At the r2SCAN meta-GGA level, Ti3Ga2N2 (space group P63/mmc) shows a unit-cell volume (14 atoms) of 179.8 Å³. According to HSEsol, La$_{3}$Ni$_{2}$C$_{6}$ (space group I4/mmm) has a unit-cell volume (22 atoms) of 321.4 Å³ and a volume per atom of 14.61 Å³. At the DFT (PBEsol) level, ZnHgTe$_{2}$ (space group P4/mmm) shows a unit-cell volume of 100.3 Å³ and a number of formula units Z of 1. According to r2SCAN+rVV10, MgHgZn$_{2}$Se$_{4}$ (space group I$\bar{4}$2m) has a unit-cell volume (16 atoms) of 397.0 Å³. At the r2SCAN meta-GGA level, trigonal NaSc2Ti2O4 (space group P-3m1, #164) shows a unit-cell volume of 105.0 Å³ and a number of atoms in the cell of 9. According to SG4, C49 HfSi2 (space group Cmcm) has a unit-cell volume (Z = 4) of 190.1 Å³ and a volume per atom of 15.84 Å³. According to DFT (PBE), Pd$_{4}$AuIn$_{6}$ (space group P4/mmm) has a unit-cell volume (11 atoms) of 218.8 Å³. According to r2SCAN-L, Pd$_{3}$Ga (space group Pm$\bar{3}$m) has a unit-cell volume of 59.86 Å³ and a number of formula units Z of 1. According to PET-OMat-S (machine-learned potential), Co2Ni2SiGe (space group P3m1) has a unit-cell volume (6 atoms) of 67.35 Å³. At the SevenNet-l3i5 (machine-learned potential) level, LuCuCoAsP (space group C2221) (remark: doubtful: it relaxed to a cell whose proportions differ from the given one's by over 8%) shows a unit-cell volume (20 atoms) of 302.6 Å³ and a volume per atom of 15.13 Å³. At the r2SCAN meta-GGA level, B20 CoSi (space group P2$_{1}$3) shows a unit-cell volume (8 atoms) of 84.08 Å³ and a volume per atom of 10.51 Å³. At the r2SCAN+U+rVV10 level, NiFeO$_{2}$(OH) (space group R3m) shows a unit-cell volume (hexagonal axes, Z = 3) of 168.1 Å³ and a volume per atom of 9.340 Å³. According to r2SCAN meta-GGA, KFe$_{2}$Se$_{2}$ (space group C2/m) has a unit-cell volume of 214.0 Å³, a number of formula units Z of 2 and a volume per atom of 21.40 Å³. According to HSE06 hybrid DFT, Nb$_{2}$H (space group C222) has a unit-cell volume of 77.26 Å³, a number of formula units Z of 2 and a volume per atom of 12.88 Å³. According to r2SCAN meta-GGA, LaAgSeSO8 (space group P3m1) has a unit-cell volume of 189.2 Å³ and a number of atoms in the cell of 12. According to OFR2, VMo$_{2}$Si$_{6}$ (space group C222) has a unit-cell volume (18 atoms) of 234.4 Å³. At the DFT (PBEsol) level, Cs$_{2}$Au$_{2}$Zn$_{2}$Te$_{3}$Se (space group Cm) shows a unit-cell volume of 641.8 Å³ and a number of formula units Z of 2. According to GFN1-xTB (tight binding), AlGa$_{3}$PAs$_{2}$Sb (space group Cm) has a unit-cell volume of 386.2 Å³ and a number of formula units Z of 2. According to r2SCAN meta-GGA, MgPbSe$_{2}$ (space group R3m) has a unit-cell volume (hexagonal axes) of 299.4 Å³, a number of formula units Z of 3 and a volume per atom of 24.95 Å³. According to DFT (PBEsol), NaScCuAgCl$_{6}$ (space group R3) has a unit-cell volume (hexagonal axes, Z = 3) of 678.0 Å³. According to HSE06 hybrid DFT, ScAu (space group Pm$\bar{3}$m) has a unit-cell volume (Z = 1) of 38.98 Å³. According to SevenNet-l3i5 (machine-learned potential), BaCa2Ni3Sn3Ge6 (space group Fmm2) has a unit-cell volume of 1272 Å³ and a number of formula units Z of 4. According to r2SCAN+rVV10, BaAg4Te3 (space group P4/mmm) has a unit-cell volume of 217.0 Å³ and a number of formula units Z of 1. At the GFN1-xTB (tight binding) level, SnSi3 (space group P3m1) shows a unit-cell volume of 96.48 Å³, a number of atoms in the cell of 4 and a volume per atom of 24.12 Å³. According to DFT (PBE), In$_{6}$WO$_{12}$ (space group R$\bar{3}$) has a unit-cell volume (hexagonal axes) of 731.1 Å³, a number of formula units Z of 3 and a volume per atom of 12.83 Å³. According to CHGNet 0.3.0 (machine-learned potential), Al2O3 (space group R3m) has a unit-cell volume (hexagonal axes) of 139.3 Å³, a number of atoms in the cell of 15 and a volume per atom of 9.288 Å³. According to r2SCAN meta-GGA, Sc$_{20}$Zr$_{7}$N$_{26}$ (space group Fm$\bar{3}$m) has a unit-cell volume of 2495 Å³ and a number of atoms in the cell of 212. According to r2SCAN meta-GGA, Mn$_{3}$GaB (space group Pm$\bar{3}$m) has a unit-cell volume of 65.35 Å³ and a number of formula units Z of 1. According to r2SCAN+D3(BJ)-ATM, InSiO$_{3}$ (space group P$\bar{3}$1m) has a unit-cell volume (10 atoms) of 134.2 Å³. At the PET-OMAD-S (machine-learned potential) level, TlInS2-II (space group R-3m) shows a unit-cell volume (hexagonal axes, Z = 3) of 281.0 Å³. According to r2SCAN meta-GGA, RuIrO3 (space group Pm) has a unit-cell volume of 333.0 Å³ and a number of atoms in the cell of 30. According to DFT (PBE), La$_{3}$Cr$_{3}$Bi$_{4}$ (space group I$\bar{4}$) has a unit-cell volume (Z = 4) of 1134 Å³ and a volume per atom of 28.36 Å³.